{"formula": "chalcopyrite CuInTe2", "expt.": "bulk modulus = 45.4 GPa (chalcopyrite)", "xc": "DFT (PBEsol)", "B0 [GPa]": 51}
{"formula": "Pb4SbS5", "sg": "R-3m", "xc": "r²SCAN+rVV10", "density ρ [g cm⁻³]": 7.19, "energy relative to competing phases [meV atom⁻¹]": 95, "cohesive energy Ec [eV/atom]": 3.56, "DOS(EF) [per eV per atom]": 0.28}
{"formula": "barium scandium oxide (Ba3Sc2O6)", "sg": "I4/mmm, no. 139", "xc": "r²SCAN, of the electrons alone, at long wavelengths", "optical refractive index": 1.997, "birefringence": 0.012}
{"formula": "lanthanum rhodium silicide (LaRhSi3)", "sg": "I4mm, no. 107", "xc": "r2SCAN meta-GGA", "density ρ [g cm⁻³]": 6.01, "energy relative to competing phases [meV atom⁻¹]": -58, "cohesive energy Ec [eV/atom]": 5.54, "DOS(EF) [per eV per atom]": 0.36}
{"formula": "ThSiTe", "sg": "Cmmm", "expt.": "ThSiTe (tetragonal): density = 8.07 g/cm³ (powder, calculated from X-ray cell)", "xc": "r²SCAN+rVV10", "density ρ [g cm⁻³]": 7.20, "cohesive energy Ec [eV/atom]": 5.52, "DOS(EF) [per eV per atom]": 0.112}
{"formula": "La3Br2", "sg": "P-3m1", "xc": "r²SCAN+rVV10", "remark": "the magnetic order is undecided", "maximum local magnetic moment [Bohr magnetons]": 0.22, "magnetization [T]": 0.00, "Fermi-level spin polarization magnitude [%]": 0.0, "energy of the lowest non-ferromagnetic order relative to the ferromagnetic state [meV per magnetic atom]": 0.0}
{"formula": "Sb2S3", "sg": "C2/m", "case": "sheet, 1 layer", "xc": "PBE+D3(BJ)", "cleavage energy Ecl [J/m²]": 0.31}
{"formula": "potassium telluride (K7Te8)", "sg": "P2/m, no. 10", "xc": "r2SCAN meta-GGA", "mean atomic volume [Å3/atom]": 43.5}
{"formula": "Ag3Au3Sb2S6", "sg": "P1", "xc": "HSE06 hybrid DFT", "calculated direct gap Eg^dir [eV]": 2.05}
{"formula": "sodium rhodium sulfide (NaRhS2)", "sg": "R-3m, no. 166", "xc": "DFT (PBE)", "mean atomic volume [Å3/atom]": 18.0}
{"formula": "NaBa2NH2", "sg": "P-3m1, no. 164", "xc": "derived from G₀W₀@r²SCAN (with r²SCAN's spin-orbit coupling added)", "calculated distance of the quasiparticle gap (G₀W₀ with SOC) from 1.7 eV [eV]": 0.57}
{"formula": "orthorhombic YCrO3(001) surface", "case": "7.8 Å thick film", "xc": "PET-OMat-S (machine-learned potential)", "remark": "not the ground state", "surface formation energy [J/m²]": 1.55}
{"formula": "PtAg intermetallic", "sg": "R-3m, no. 166", "case": "at the lattice parameters of PtCu", "xc": "DFT (PBEsol)", "remark": "without LO-TO splitting", "highest optical phonon frequency at Γ [cm-1]": 309}
{"formula": "C4O2N4S2", "sg": "C2/m, no. 12", "xc": "r²SCAN+D4", "calculated electronic band gap [eV]": 2.78}
{"formula": "cesium niobium oxide (Cs3NbO4)", "sg": "I-42m, no. 121", "xc": "r2SCAN meta-GGA", "ΔEf [eV/atom]": -2.33}
{"formula": "cobalt nickel silicide (CoNiSi2)", "sg": "P4/mmm, no. 123", "xc": "DFT (PBEsol)", "calculated electronic band gap [eV]": 0.00}
{"formula": "TaPdAu intermetallic", "sg": "Ama2, no. 40", "xc": "r2SCAN meta-GGA", "ΔEf [eV/atom]": -0.30}
{"formula": "alpha-Cu3V2O8", "xc": "r²SCAN+U", "ΔEf [eV/atom]": -1.64}
{"formula": "zinc tungsten molybdenum oxide (ZnWMoO4)", "sg": "Ima2, no. 46", "xc": "r²SCAN+U", "density ρ [g cm⁻³]": 8.15, "energy relative to competing phases [meV atom⁻¹]": 105}
{"formula": "LuMgGa", "sg": "P-62m", "xc": "r2SCAN meta-GGA", "B0 [GPa]": 68}
{"formula": "Gd2Ir3PtSi4", "sg": "P-4m2", "xc": "r2SCAN meta-GGA", "B0 [GPa]": 178}
{"formula": "Mg2Zn2S3Se", "sg": "Pmm2", "xc": "DFT (PBEsol)", "remark": "doubtful", "hole effective mass (harmonic mean over directions) [mₑ]": 0.778}
{"formula": "lithium barium mercury antimonide (Li2BaHgSb2)", "sg": "P3m1, no. 156", "xc": "PBEsol, Reuss's bound at 300 K", "Reuss lower bound on the bulk modulus at T = 300 K from GGA-PBEsol [GPa]": 36}
{"formula": "lithium palladium hydride (LiPd2H2)", "sg": "I4/mmm, no. 139", "xc": "linear response in r²SCAN", "electron-phonon coupling constant λ": 0.47}
{"formula": "thallium cobalt fluoride (TlCoF6)", "sg": "P-1, no. 2", "xc": "r²SCAN+U", "ΔEf [eV/atom]": -2.05}
{"formula": "Na3PO4", "sg": "I-42m, no. 121", "xc": "RPBE+U", "calculated Eg (direct) [eV]": 4.246}
{"formula": "hexagonal La2O3", "sg": "P-3m1, no. 164", "case": "P = 4 GPa", "expt.": "La2O3 (P-3m1) at ambient pressure: Debye temperature = 433 K", "xc": "DFT (PBEsol)", "C33 [GPa]": 143.1, "C44 [GPa]": 74.11, "VRH Poisson's ratio": 0.339, "polycrystalline longitudinal sound velocity [km s⁻¹]": 5.439, "shear sound speed (polycrystalline) [km s⁻¹]": 2.685, "Debye temperature (elastic) [K]": 359.9}
{"formula": "lithium manganese cobalt germanide (LiMnCoGe)", "sg": "F-43m, no. 216", "xc": "r2SCAN meta-GGA", "density ρ [g cm⁻³]": 6.76, "cohesive energy Ec [eV/atom]": 3.54, "DOS(EF) [per eV per atom]": 0.44}
{"formula": "ordered CuGa0.5Al0.5S2", "sg": "P-4m2, no. 115", "xc": "r²SCANh", "magnetization M [μB/atom]": 0.00}
{"formula": "MoTe2", "sg": "P21/m", "case": "sheet, 1 layer", "xc": "PBE+D3(BJ)", "cleavage energy Ecl [J/m²]": 0.58}
{"formula": "GaBPSb", "sg": "P3m1, no. 156", "case": "(0001) in-plane biaxial strain of +1.5%", "xc": "MACE-MPA-0+D3(BJ) (machine-learned potential)", "mean atomic volume [Å3/atom]": 19.7}
{"formula": "protactinium tantalum nitride (Pa4Ta4N11)", "sg": "Pm, no. 6", "xc": "r2SCAN meta-GGA", "magnetization M [μB/atom]": 0.00}